DFT results

When triclinic Ta<sub>3</sub>O<sub>4</sub>N (space group P-1) is calculated with DFT-r2SCAN, the crystal density is 10.90 g/cc, the formation energy ΔE<sub>cp</sub> relative to the most competing phases is 82 meV per atom, the cohesive energy of the solid is 7.44 eV atom⁻¹ and the N(E<sub>F</sub>) is 0.01 per eV per atom.

We ran DFT-r2SCAN on tetragonal Pt<sub>4</sub>B (space group P4/nmm) (remark: elastically unstable) and found that its crystal density is 18.9 g/cc.

When monoclinic ordered GaP<sub>0.8</sub>Sb<sub>0.2</sub> (space group Cm) is calculated with DFT-r2SCAN, the crystal density is 4.537 g/cc, the mean NN distance is 2.384 angstrom, the unit cell dimension a is 13.08 angstrom, the unit cell dimension b is 3.950 angstrom, the c is 9.671 angstrom and the lattice angle β of the conventional cell is 119.5 °.

When monoclinic SnBi<sub>8</sub>Y<sub>7</sub>Ca<sub>8</sub>Se<sub>32</sub> (space group C2/m) is calculated with HSEsol, the crystal density is 5.57 g/cc and the formation energy ΔE<sub>cp</sub> relative to the most competing phases is 38 meV per atom.

When cubic WTi<sub>7</sub>N<sub>8</sub> (space group Fm-3m) is calculated with DFT-r2SCAN, the crystal density is 6.86 g/cc, the cohesive energy of the solid is 6.65 eV atom⁻¹ and the N(E<sub>F</sub>) is 0.41 per eV per atom.

When cubic Al<sub>3</sub>Ga<sub>4</sub>Fe<sub>3</sub> (space group Im-3m) is calculated with DFT-r2SCAN, the crystal density is 5.69 g/cc, the formation energy ΔE<sub>cp</sub> relative to the most competing phases is 189 meV per atom, the cohesive energy of the solid is 3.60 eV atom⁻¹ and the N(E<sub>F</sub>) is 0.35 per eV per atom.

We ran DFT-r2SCAN on hexagonal CoSc<sub>6</sub>Se<sub>2</sub> (space group P-62m) and found that its crystal density is 4.593 g/cc, its mean NN distance is 2.758 angstrom, its unit cell dimension a is 7.440 angstrom, its c is 3.670 angstrom and its average of the 6 shortest interatomic distances from the Co site is 2.574 angstrom.

When amorphous Ge<sub>31</sub>Se<sub>69</sub> is calculated with a learned potential, the density (d) is 3.882 g/cc, the number density of atoms is 30.357 atoms/nm³ and the average number of nearest neighbors per atom is 2.628.

When amorphous Si<sub>33</sub>Ge<sub>26</sub>Se<sub>41</sub> is calculated with r2SCAN+rVV10 (remark: a learned potential made the glass), the mass per unit volume is 3.922 g/cc, the elastic modulus is 43.5 GPa, the average number of nearest neighbors per atom is 3.18, the mean bond length ⟨d⟩ is 2.386 angstrom and the energy of formation ΔE<sub>f</sub> is -0.114 eV atom⁻¹.

We ran DFT-r2SCAN on cubic InRhRuHf (space group P-43m) and found that its crystal density is 12.51 g/cc, its mean NN distance is 2.764 angstrom and its unit cell dimension a is 6.415 angstrom.

We ran r2SCAN+rVV10 on rhombohedral ScBiO<sub>3</sub> (space group R3c) and found that its crystal density is 7.40 g/cc, its formation energy ΔE<sub>cp</sub> relative to the most competing phases is 21 meV per atom and its cohesive energy of the solid is 5.67 eV atom⁻¹.

When trigonal Ti<sub>3</sub>C<sub>2</sub>Se (space group P-3m1) is calculated with DFT-r2SCAN, the crystal density is 5.49 g/cc, the cohesive energy of the solid is 6.38 eV atom⁻¹ and the N(E<sub>F</sub>) is 0.356 per eV per atom.